formula  symmetry  theory  calculated E_gap [eV]
LiScAuGa  F-43m  SCAN0  1.47